formula; symmetry; method; result
Cd6S4SeTe; P3m1, #156; MACE-MPA-0 (machine-learned potential); "volume of the conventional unit cell 343.0 Å³; number of atoms in the cell 12; volume per atom 28.58 Å³"
InZr2S4; P2/m, #10; r2SCAN meta-GGA; "unit cell volume 180.3 Å³; number of formula units Z 1"